crystal	space group	method	remark	total spin moment [μB/formula unit]
AlRe2Si	P21, monoclinic	r2SCAN meta-GGA	-	0.00
Ni4Mn	I4/m, tetragonal	HSE06 hybrid DFT	doubtful: it relaxed to a cell whose proportions differ from the given one's by over 8%	7.09
PdZnP2O7	Imma, orthorhombic	r2SCAN meta-GGA	-	0.00
tungsten triselenide	Immm, orthorhombic	r2SCAN+rVV10	-	0.00